{"compound": "rhombohedral La₃Ir₂", "space_group": "R-3", "method": "r²SCAN", "R at λ = 450 nm [%]": 53, "R at λ = 550 nm [%]": 55, "R at λ = 633 nm [%]": 52, "R at λ = 650 nm [%]": 51}
{"compound": "tetragonal BaPtAl₃", "space_group": "I4mm", "method": "r²SCAN", "R at λ = 450 nm [%]": 49, "R at λ = 550 nm [%]": 61, "R at λ = 633 nm [%]": 67, "R at λ = 650 nm [%]": 67}
{"compound": "cubic CrZn₇", "space_group": "Fm-3m", "method": "r²SCAN", "R at λ = 450 nm [%]": 71, "R at λ = 550 nm [%]": 70, "R at λ = 633 nm [%]": 73, "R at λ = 650 nm [%]": 73}
{"compound": "tetragonal CaIrGa₃", "space_group": "I4mm", "method": "r²SCAN", "R at λ = 450 nm [%]": 54, "R at λ = 550 nm [%]": 69, "R at λ = 633 nm [%]": 71, "R at λ = 650 nm [%]": 71}
{"compound": "orthorhombic Sc₃RuZn₂", "space_group": "Cmmm", "method": "r²SCAN", "R at λ = 450 nm [%]": 48, "R at λ = 550 nm [%]": 50, "R at λ = 633 nm [%]": 49, "R at λ = 650 nm [%]": 49}
{"compound": "monoclinic Nb₂WSe₆", "space_group": "C2/m", "method": "r²SCAN+rVV10", "R at λ = 450 nm [%]": 35, "R at λ = 550 nm [%]": 41, "R at λ = 633 nm [%]": 40, "R at λ = 650 nm [%]": 39}
{"compound": "tetragonal La₂ZrIr₃Ge₄", "space_group": "P-4m2", "method": "r²SCAN", "R at λ = 450 nm [%]": 47, "R at λ = 550 nm [%]": 44, "R at λ = 633 nm [%]": 44, "R at λ = 650 nm [%]": 45}
{"compound": "orthorhombic LuThPt₂", "space_group": "Amm2", "method": "r²SCAN", "R at λ = 450 nm [%]": 43, "R at λ = 550 nm [%]": 39, "R at λ = 633 nm [%]": 47, "R at λ = 650 nm [%]": 50}
{"compound": "tetragonal Y₃Ir₂In", "space_group": "P4/mmm", "method": "r²SCAN", "R at λ = 450 nm [%]": 41, "R at λ = 550 nm [%]": 47, "R at λ = 633 nm [%]": 53, "R at λ = 650 nm [%]": 53}
{"compound": "orthorhombic CuPtSnS₄", "space_group": "Imma", "method": "r²SCAN", "R at λ = 450 nm [%]": 32, "R at λ = 550 nm [%]": 37, "R at λ = 633 nm [%]": 35, "R at λ = 650 nm [%]": 34}
{"compound": "tetragonal V₂MoIn", "space_group": "P4/mmm", "method": "r²SCAN", "R at λ = 450 nm [%]": 56, "R at λ = 550 nm [%]": 57, "R at λ = 633 nm [%]": 56, "R at λ = 650 nm [%]": 56}
{"compound": "orthorhombic Ca₂MgPt₂", "space_group": "Immm", "method": "r²SCAN", "R at λ = 450 nm [%]": 39, "R at λ = 550 nm [%]": 45, "R at λ = 633 nm [%]": 54, "R at λ = 650 nm [%]": 55}